| crystal | space group | theory | reflectance (450 nm) [%] | reflectance (550 nm) [%] | reflectance (633 nm) [%] | reflectance (650 nm) [%] |
|---|---|---|---|---|---|---|
| rhombohedral Ti<sub>2</sub>CBi | R-3m | r²SCAN | 48 | 56 | 58 | 59 |
| tetragonal V<sub>4</sub>WMo<sub>4</sub> | I4/mmm | r²SCAN | 58 | 59 | 60 | 61 |